DFT results

Task: estimate the DFT-PBEsol result for rhombohedral SnPd4Sc2Mg (space group R-3m).
Answer: volume of the unit cell (hexagonal axes, Z = 3) 403.0 Å³

Q: What does DFT (LDA) give for tetragonal Al2AsN (space group P-4m2)?
A: The cell volume (4 atoms) is 61.00 Å³ and the volume per atom is 15.25 Å³.

Q: What does vdW-DF2 give for trigonal GaGeSb (space group P-3m1)?
A: The cell volume is 187.1 Å³, the number of atoms in the cell is 6 and the volume per atom is 31.19 Å³.

Task: estimate the DFT-PBEsol result for HfSn3O8 (space group P2/m).
Answer: volume of the unit cell 147.1 Å³ and number of formula units Z 1

Q: What does DFT (r2SCAN) give for CaZnBiH (space group P3m1)?
A: The conventional cell volume (4 atoms) is 82.86 Å³ and the volume per atom is 20.72 Å³.

Task: estimate the r2SCAN+rVV10 result for hexagonal GeSb4Te7 (space group P-3m1).
Answer: volume of the unit cell 381.4 Å³ and number of formula units Z 1

Q: What does DFT (r2SCAN) give for monoclinic ErLiO2?
A: The unit cell volume (16 atoms) is 199.2 Å³.

Q: What does HISS give for orthorhombic Cu3CrTe2Se2 (space group Cmm2)?
A: The conventional cell volume is 397.4 Å³ and the number of atoms in the cell is 16.

Task: estimate the GFN1-xTB (tight binding) result for cubic AlAg7 (space group Fm-3m).
Answer: volume of the conventional unit cell 591.4 Å³ and number of atoms in the cell 32

Q: What does PET-OMat-S (machine-learned potential) give for tetragonal ordered ZrVSi0.5Ge0.5 (space group I4mm)?
A: The unit-cell volume is 200.6 Å³, the number of atoms in the cell is 12 and the volume per atom is 16.72 Å³.

Task: estimate the DFT-PBEsol result for tetragonal AlPtO4 (space group P-42_1m).
Answer: unit-cell volume 118.2 Å³ and number of formula units Z 2

Task: estimate the DFT (LDA) result for In4NPSbAs (space group I-4).
Answer: cell volume (16 atoms) 383.9 Å³

Q: What does PET-OMAD-S (machine-learned potential) give for GeSe (space group P63mc)?
A: The unit-cell volume is 107.1 Å³, the number of atoms in the cell is 4 and the volume per atom is 26.77 Å³.

Q: What does DFT-PBEsol give for awaruite (FeNi3)?
A: The unit cell volume is 42.41 Å³ and the number of atoms in the cell is 4.

Task: estimate the r2SCAN+rVV10 result for FrLuCuS3 (space group Cmcm).
Answer: unit cell volume (Z = 4) 617.8 Å³

Q: What does DFT (r2SCAN) give for Ga8BiAs7 (space group F-43m)?
A: The unit cell volume is 1524 Å³, the number of atoms in the cell is 64 and the volume per atom is 23.81 Å³.